Simulation summary

At the GGA-PBE level, SnTi3S8 (#115) shows a conventional cell volume of 233.8 Å³, a number of atoms in the cell of 12 and a volume per atom of 19.48 Å³.
At the r²SCAN level, VIn2Cl5Br (#107) shows a conventional cell volume (Z = 2) of 474.5 Å³.
According to r²SCAN, Sn3CaF12 (#1) has a conventional cell volume (16 atoms) of 268.5 Å³.
According to r²SCAN+U, IrCoAgO6 (#163) has a conventional cell volume of 197.1 Å³, a number of atoms in the cell of 18 and a volume per atom of 10.95 Å³.
According to r²SCAN+rVV10, Sn2CuSb3 (#164) has a conventional cell volume of 151.8 Å³, a number of atoms in the cell of 6 and a volume per atom of 25.30 Å³.
At the GGA-PBE level, Ni12Lu2P7 (#174) shows a conventional cell volume of 256.0 Å³ and a number of atoms in the cell of 21.
At the SevenNet-l3i5 (machine-learned potential) level, NbTa3Ru2 (Amm2) shows a conventional cell volume of 202.9 Å³, a number of formula units Z of 2 and a volume per atom of 16.91 Å³.
At the PET-OMAD-S (machine-learned potential) level, Mg4Ru2IrAu (C2/m) shows a conventional cell volume of 241.0 Å³ and a number of formula units Z of 2.
According to GGA-PBEsol, spinel Ga2CuO4 (remark: not the ground state) has a conventional cell volume of 580.0 Å³ and a number of atoms in the cell of 56.
At the r²SCAN+U level, FeCu8Y3Sr6O22 (#10) shows a conventional cell volume of 487.6 Å³ and a number of formula units Z of 1.
At the r²SCAN+rVV10 level, ordered In0.5Al0.5Se (#140) shows a conventional cell volume (16 atoms) of 405.6 Å³.
According to r²SCAN, Zr4GeSb7 (#6) has a conventional cell volume (12 atoms) of 282.1 Å³.
According to r²SCAN+D3(BJ), LiSi (#156) has a conventional cell volume of 66.51 Å³ and a number of formula units Z of 2.
According to GGA-PBEsol, Sb6AlN3As4 (#160) has a conventional cell volume (hexagonal axes, 42 atoms) of 866.6 Å³.
At the GGA-PBEsol level, CuSc2La (#99) shows a conventional cell volume of 92.58 Å³, a number of formula units Z of 1 and a volume per atom of 23.15 Å³.
According to r²SCAN, Rb2Ba2O (P63/mmc) has a conventional cell volume (20 atoms) of 997.0 Å³.
At the PET-OMat-S (machine-learned potential) level, TiSiC2 (#160) shows a conventional cell volume (hexagonal axes, 12 atoms) of 143.2 Å³ and a volume per atom of 11.94 Å³.
According to MACE-MPA-0 (machine-learned potential), InCuSe2 (#31) has a conventional cell volume (Z = 2) of 204.7 Å³ and a volume per atom of 25.59 Å³.
At the r²SCAN level, ZnAu2GeTe2Se2 (#1) shows a conventional cell volume (Z = 1) of 220.3 Å³.
At the PET-MAD-S 1.6 (machine-learned potential) level, B3N2P (#21) shows a conventional cell volume of 188.3 Å³ and a number of formula units Z of 4.
According to r²SCAN+rVV10, hexagonal Sb2Te (P-3m1) has a conventional cell volume of 287.1 Å³ and a number of formula units Z of 3.
According to MACE-MPA-0 (machine-learned potential), AgZn2AlTe4 (I-42m) has a conventional cell volume (Z = 2) of 491.6 Å³ and a volume per atom of 30.72 Å³.
According to GGA-PBEsol, Mn3Sn3Se2Te4 (#156) has a conventional cell volume of 394.6 Å³ and a number of atoms in the cell of 12.
At the GGA-PBEsol level, CrB-type YSi (Cmcm) shows a conventional cell volume (Z = 4) of 168.3 Å³.